Calculated properties

Task: estimate the r2SCAN+U result for Al9CrO12(BO3)2 (space group P1).
Answer: effective density of states in the valence band at 300 K 5e+20 per cm³, energy offset ΔE to the next same-spin valence band 0.10 eV and separation of the valence-band edges of the two spin channels 1.24 eV

Q: What does r2SCAN+U+rVV10 give for TlCuVCl5 (space group C2/c)?
A: The effective density of states in the valence band at 300 K is 2e+20 per cm³, the energy offset ΔE to the next same-spin valence band is 0.00 eV and the separation of the valence-band edges of the two spin channels is 0.24 eV.

Q: What does r2SCAN+U give for CaAg2NiF6 (space group Pmmn)?
A: The effective density of states in the valence band at 300 K is 1.9e+21 per cm³, the energy offset ΔE to the next same-spin valence band is 0.00 eV and the separation of the valence-band edges of the two spin channels is 0.14 eV.

Task: estimate the r2SCAN+rVV10 result for C12H16N4NiO4S (space group C2/c).
Answer: effective density of states in the valence band at 300 K 3.1e+20 per cm³, energy offset ΔE to the next same-spin valence band 0.00 eV and separation of the valence-band edges of the two spin channels 0.33 eV

Task: estimate the r2SCAN+U result for Mn2O3F (space group Cmcm).
Answer: effective density of states in the valence band at 300 K 3e+20 per cm³, energy offset ΔE to the next same-spin valence band 0.00 eV and separation of the valence-band edges of the two spin channels 0.31 eV

Q: What does r2SCAN+rVV10 give for Ba3MgUS6 (space group R-3c)?
A: The effective density of states in the valence band at 300 K is 4.4e+19 per cm³, the energy offset ΔE to the next same-spin valence band is 0.21 eV and the separation of the valence-band edges of the two spin channels is 1.35 eV.

Q: What does r2SCAN+rVV10 give for Pb2InPuBr8 (space group P2/m)?
A: The effective density of states in the valence band at 300 K is 2.5e+19 per cm³, the energy offset ΔE to the next same-spin valence band is 0.07 eV and the separation of the valence-band edges of the two spin channels is 0.19 eV.

Q: What does r2SCAN+U give for CoFeAlO4 (space group P4122)?
A: The effective density of states in the valence band at 300 K is 1.3e+20 per cm³, the energy offset ΔE to the next same-spin valence band is 0.00 eV and the separation of the valence-band edges of the two spin channels is 0.65 eV.

Q: What does r²SCAN give for Na3U2PuN6 (space group C2/m)?
A: The effective density of states in the valence band at 300 K is 1.1e+21 per cm³, the energy offset ΔE to the next same-spin valence band is 0.09 eV and the separation of the valence-band edges of the two spin channels is 1.20 eV.

Task: estimate the r2SCAN+rVV10 result for CmIBr2 (space group C2/m).
Answer: effective density of states in the valence band at 300 K 4.9e+19 per cm³ and energy offset ΔE to the next same-spin valence band 0.13 eV

Q: What does r2SCAN+U+rVV10 give for Li3Tl3VCl8 (space group R-3m)?
A: The effective density of states in the valence band at 300 K is 9.3e+20 per cm³, the energy offset ΔE to the next same-spin valence band is 0.00 eV and the separation of the valence-band edges of the two spin channels is 1.32 eV.

Q: What does r2SCAN+U+rVV10 give for RbCrCl3 (space group C2/c)?
A: The effective density of states in the valence band at 300 K is 5.3e+20 per cm³, the energy offset ΔE to the next same-spin valence band is 0.00 eV and the separation of the valence-band edges of the two spin channels is 0.07 eV.